r2SCAN+rVV10 gives SrCaAuAs in #216 a phonon cutoff frequency of 209 1/cm, a zone-center wavenumber ν_LO of the highest longitudinal mode of 183 1/cm, a phonon band center of 106 1/cm, a Debye temperature from the first moment of the phonon density of states of 203 K, a largest gap in the phonon spectrum of 17 1/cm and a zero-point energy of 19.7 meV per atom.

an estimate of Ce³⁺'s light (r2SCAN+U ΔSCF and a learned potential's force constants) gives Ba2Si3O8 in P21 an estimated Stokes shift for trivalent cerium of 0.21 eV and an estimated PL linewidth of each Ce(III) doublet component at room temperature of 183 meV.

r2SCAN+rVV10 gives Ba2In5As5 in Pnma an electron effective mass m* of 0.30 m₀.

DFT (r2SCAN) predicts that TiTa2AgZnSn2Ge in #6 has an E_form of -0.1 eV/atom.